{"formula": "orthorhombic trifluorophosphine sulfide", "sg": "Pmn21", "case": "P = 8 GPa", "xc": "rev-vdW-DF2", "volume [Å3/atom]": 13.6}
{"formula": "rhombohedral RbBiSeTe", "sg": "R3m", "xc": "PBEsol", "volume [Å3/atom]": 34.4}
{"formula": "rhombohedral Au2Sb3", "sg": "R-3m", "xc": "r2SCAN+rVV10", "volume [Å3/atom]": 23.9}
{"formula": "monoclinic V2Mo2O11", "sg": "C2", "xc": "r2SCAN+rVV10", "volume [Å3/atom]": 13.2}